Simulation summary

Within DFT (r2SCAN), ZnHg2Cd2S5 [No. 119] (biaxially strained by -1.5% in the (001) plane, cell otherwise fixed) is found to have a min. optical phonon freq. at Γ (imag. as negative) of 20.93 cm-1.
Ni2FeTa [No. 123] was studied in PET-OMat-S (machine-learned potential), where its min. optical phonon freq. at Γ (imag. as negative) equals 152.4 cm-1.
Rb5HBr3F [No. 8] was studied in DFT-PBEsol, where its min. optical phonon freq. at Γ (imag. as negative) equals 28.71 cm-1, its average high-frequency dielectric constant equals 2.592 and its directionally averaged long-wavelength refractive index equals 1.610.
ZnCaOS [No. 186] (+0.75% [11-20] uniaxial strain) was studied in DFT (r2SCAN), where its min. optical phonon freq. at Γ (imag. as negative) equals 69.37 cm-1, its average high-frequency dielectric constant equals 4.440 and its directionally averaged long-wavelength refractive index equals 2.107.
Within DFT (r2SCAN), CuPdHfGe2 [No. 119] is found to have a min. optical phonon freq. at Γ (imag. as negative) of 84.41 cm-1.
AgSr2LiO4 [No. 123] was studied in rVV10, where its min. optical phonon freq. at Γ (imag. as negative) equals 98.99 cm-1.
Within DFT (r2SCAN), Pt3O8 [No. 148] is found to have a min. optical phonon freq. at Γ (imag. as negative) of 158.9 cm-1.
HfZnN2 [No. 166] was studied in DFT-PBEsol, where its min. optical phonon freq. at Γ (imag. as negative) equals 91.08 cm-1, its average high-frequency dielectric constant equals 7.936 and its directionally averaged long-wavelength refractive index equals 2.817.
Pt3Se4Te2 [P3m1] (+0.8% uniaxial strain along [11-20]) was studied in r2SCAN+D3(BJ), where its min. optical phonon freq. at Γ (imag. as negative) equals 30.53 cm-1.
Within DFT-PBEsol, MoNb3C2N2 [P3m1] is found to have a min. optical phonon freq. at Γ (imag. as negative) of 130.5 cm-1, a basal-plane resistivity due to electron-phonon scattering at 300 K of 18.48 micro-ohm cm, a phonon-limited electrical resistivity ρc at 300 K of 154.2 micro-ohm cm, an electron-phonon coupling constant λ of 0.254 and a conduction-electron mean free path at 300 K of 8.167 nm.
BiAu5F8 [No. 12] was studied in DFT (r2SCAN), where its min. optical phonon freq. at Γ (imag. as negative) equals -58.44 cm-1.
AlPd2Y3 [No. 123] was studied in DFT-PBEsol, where its min. optical phonon freq. at Γ (imag. as negative) equals 67.51 cm-1.
Z phase (CrNbN) (-2% [001] uniaxial strain) was studied in DFT-PBEsol, where its min. optical phonon freq. at Γ (imag. as negative) equals 138.3 cm-1.
Within DFT-PBEsol, V6MoW3 [Amm2] is found to have a min. optical phonon freq. at Γ (imag. as negative) of 91.81 cm-1.
Nb2ScLuO8 [No. 8] (cell parameters taken from LuAlNb2O8) was studied in DFT-PBEsol, where its min. optical phonon freq. at Γ (imag. as negative) equals 67.44 cm-1.
Within DFT (r2SCAN), Pt10RhIr [No. 139] (pressurized to 4.5 GPa) is found to have a min. optical phonon freq. at Γ (imag. as negative) of 51.00 cm-1.
Within DFT (r2SCAN), Ga2InPSb2 [No. 119] is found to have a min. optical phonon freq. at Γ (imag. as negative) of 44.08 cm-1, an orientation-averaged phonon thermal conductivity at 300 K of 9.955 W m-1 K-1, a lattice contribution to the thermal conductivity normal to the c axis at 300 K of 11.08 W m-1 K-1 and an orientation-averaged phonon thermal conductivity at 300 K for isotopically pure material of 10.06 W m-1 K-1.
Bi2O2Se [I4/mmm] (+3% biaxial strain in the (100) plane, other dimensions held) was studied in HISS, where its min. optical phonon freq. at Γ (imag. as negative) equals -71.28 cm-1.
Within DFT (r2SCAN), Sc2PN [No. 123] (pressurized to 1.5 GPa) is found to have a min. optical phonon freq. at Γ (imag. as negative) of -189.1 cm-1.
Zn5STe4 [R3m] (+2.25% shear strain between [11-20] and [0001]) was studied in PET-MAD-S 1.6 (machine-learned potential), where its min. optical phonon freq. at Γ (imag. as negative) equals 32.24 cm-1.
PdRh2Si2 [No. 127] was studied in DFT-PBEsol, where its min. optical phonon freq. at Γ (imag. as negative) equals 47.91 cm-1, its basal-plane resistivity due to electron-phonon scattering at 300 K equals 22.19 micro-ohm cm, its phonon-limited electrical resistivity ρc at 300 K equals 12.46 micro-ohm cm, its electron-phonon coupling constant λ equals 0.331 and its conduction-electron mean free path at 300 K equals 8.386 nm.
Within MACE-MPA-0 (machine-learned potential), CsSnCl3 [I4/mcm] (on the lattice of CsSnBr3) is found to have a min. optical phonon freq. at Γ (imag. as negative) of -136.9 cm-1.
KCa2InI6 [R3] was studied in DFT-PBEsol, where its min. optical phonon freq. at Γ (imag. as negative) equals 30.27 cm-1, its average high-frequency dielectric constant equals 4.051, its directionally averaged long-wavelength refractive index equals 2.013 and its birefringence Δn (ne − no) equals -0.038.
MgHgSe2 [No. 26] ((001) biaxial strain, ε = +1.2%) was studied in PET-OMAD-S+D3(BJ) (machine-learned potential), where its min. optical phonon freq. at Γ (imag. as negative) equals 10.53 cm-1.